Simulation summary

Formula; Space group; Functional; Result
Au4InSn5; Immm, orthorhombic; r2SCAN; "cell volume V (20 atoms) 511.0 Å³; volume per atom 25.55 Å³"
Co2Cu3Ni; P4/mmm, tetragonal; PBE; "cell volume V 68.72 Å³; number of atoms in the cell 6"
MgHg2S3; Cm; HSE06; "cell volume V 596.8 Å³; number of formula units Z 4"
Ag2BeSe2SiTe2; C2, monoclinic; LAK; "cell volume V 425.5 Å³; number of formula units Z 2"
Li6Zn5Sn; Immm; HSE06; "cell volume V 376.6 Å³; number of formula units Z 2; volume per atom 15.69 Å³"
Al2PdY; Cmcm, orthorhombic; r2SCAN; "cell volume V 304.3 Å³; number of atoms in the cell 16"
Bi2S3 (bismuth sulphide); R-3m, rhombohedral; r2SCAN+rVV10; "cell volume V (hexagonal axes) 392.6 Å³; number of formula units Z 3; volume per atom 26.17 Å³"
Cl6HfIn2; P-3m1, trigonal; SCAN+rVV10; "cell volume V 241.5 Å³; number of atoms in the cell 9"
η-AuSn4; Ccce, orthorhombic; HSE03; "cell volume V (Z = 4) 508.8 Å³; volume per atom 25.44 Å³"
F2SeW; Pccn, orthorhombic; r2SCAN+U+rVV10; "cell volume V 541.8 Å³; number of atoms in the cell 32"
Mg5SnO4(BO3)2; P2/m; r2SCAN; "cell volume V (18 atoms) 178.4 Å³; volume per atom 9.910 Å³"
Ge2MnNa2Se6; I4/mcm, tetragonal; PBEsol; "cell volume V 1115 Å³; number of formula units Z 4"